orthorhombic perovskite SZO (Pnma), (100) facet, 2 O termination above SrO, from the bulk band edges
functional: HSE
CBM depth below vacuum: 1.91 eV

ZrAgB (Cmcm)
functional: r²SCAN
orbital-resolved DOS at E_F for Zr 4d (eV⁻¹ per Zr atom): 0.59
orbital-resolved DOS at E_F for Ag 4d (eV⁻¹ per Ag atom): 0.042
orbital-resolved DOS at E_F for B 2p (eV⁻¹ per B atom): 0.081

strontium nickel zinc germanide (Sr2Ni3ZnGe4) (P-4m2)
functional: r²SCAN
remark: metallic, and in good metals electrons carry most of the heat
Pugh's ratio B/G: 1.90
longitudinal acoustic velocity: 4.81 km/s
v_t: 2.67 km/s
v_m: 2.98 km/s
Debye temperature T_D: 340 K
amorphous limit of the lattice thermal conductivity: 0.83 W m⁻¹ K⁻¹

barium bismuth oxide (Ba5Bi2O2) (P4/mmm), hole carriers
functional: r²SCAN + spin-orbit coupling
remark: The undoped crystal's own electrons and holes change the coefficient by 10 μV/K or more up to 10¹⁸ per cm³ at 300 K, up to 10¹⁹ at 600 K and up to 10¹⁹ at 900 K, and the second set's often at heavier doping and lower temperature too. Those values hang on the gap, and on giving electrons and holes the same relaxation time. r2SCAN usually makes a gap too narrow. HSE06 gives these bands a gap of 0.16 eV
peak relaxation-time-normalized power factor at 300 K with S at least 100 μV K⁻¹ in absolute value: 1.6 ×10¹⁰ W/(m K² s)
peak relaxation-time-normalized power factor at 600 K with S at least 100 μV K⁻¹ in absolute value: 7.7 ×10¹⁰ W/(m K² s)

film of Ru(0001) on anti-CdI2-structured Ta2C(01−11)
functional: r²SCAN+rVV10
interfacial work of separation: 4.96 J/m2
work of adhesion W_ad (at most 2γ_metal): 4.96 J/m2
wetting angle: 58 degrees
interfacial distance: 2.09 Å

silver iron scandium oxide (Ag2FeScO4) (P-3m1)
functional: r²SCAN + spin-orbit coupling
magnetic anisotropy constant K: 0.35 MJ/m³
E_MCA: 0.23 meV per magnetic atom

calcium lanthanum niobium oxide (Ca2LaNbO6) (P21/c)
functional: r²SCAN
mean atomic volume: 14.0 Å^3/atom

GeMg2N4Si (I-4)
functional: PET-OMat-S (machine-learned potential)
mean atomic volume: 11.4 Å^3/atom